Computed values

Calculations on Dy2Se3 (Pnma) with r2SCAN meta-GGA yield a unit cell volume of 488.0 Å³ and a number of atoms in the cell of 20. Calculations on SrSeO3 (P2_1/m, No. 11) with HSE06 hybrid DFT yield a unit-cell volume of 155.1 Å³, a number of atoms in the cell of 10 and a volume per atom of 15.51 Å³. Calculations on LiCd2 (P6/mmm, No. 191) with PET-OMat-S (machine-learned potential) yield a unit cell volume (Z = 1) of 63.75 Å³. Calculations on Hf2Fe3Ir (P63/mmc) with r2SCAN meta-GGA yield a unit cell volume of 178.2 Å³ and a number of atoms in the cell of 12.